TiSi3C4 in P3m1, #156, uniaxially strained by +2.4% along [0001], zero transverse strain; PBEsol; energy relative to the unstrained cell 8.507 meV/atom; uniaxial stress, positive in tension 10.29 GPa
W2ZnO4 in Fd-3m, #227, biaxially strained by -2.25% in the (111) plane, cell otherwise fixed; PBEsol (remark: doubtful: two programs disagree under PBEsol); energy relative to the unstrained cell 18.39 meV/atom
A-lanthanum oxide, uniaxially strained by +2% along [1-100], zero transverse strain; r2SCAN; energy relative to the unstrained cell 3.891 meV/atom; uniaxial stress, positive in tension 4.037 GPa
TiNb5NiPt in Pmm2, +0.75% biaxial strain in the (100) plane; MACE-MPA-0 (machine-learned potential); energy relative to the unstrained cell 2.094 meV/atom; mean in-plane stress, positive in tension 2.626 GPa
K2SnHfSe4 in P2/m, #10, shear strain of +2.25% between the [100] and [010] directions; PBEsol; energy relative to the unstrained cell 1.342 meV/atom; shear stress 0.700 GPa
Zr2N2S in P-3m1, -2.4% uniaxial strain along [0001]; PBEsol; energy relative to the unstrained cell 5.579 meV/atom; uniaxial stress, positive in tension -5.155 GPa
ordered Sc0.5Al0.5N in P-4m2, #115, biaxially strained by +2% in the (001) plane, cell otherwise fixed; PBEsol; energy relative to the unstrained cell 10.35 meV/atom; mean in-plane stress, positive in tension 6.684 GPa
RuO2 in P42/mnm, -1.5% biaxial strain in the (001) plane; PET-OMat-S (machine-learned potential); energy relative to the unstrained cell 6.320 meV/atom; mean in-plane stress, positive in tension -6.569 GPa